r2SCAN predicts that Zr4GaC2 (Cmcm) has a mean phonon frequency (Zr) of 186 cm-1, a mean phonon frequency (Ga) of 169 cm-1 and a mean phonon frequency (C) of 490 cm-1. r²SCAN+rVV10 gives Cs5GeAs3 (Pnma) a mean phonon frequency (Cs) of 57 cm-1, a mean phonon frequency (Ge) of 175 cm-1 and a mean phonon frequency (As) of 113 cm-1.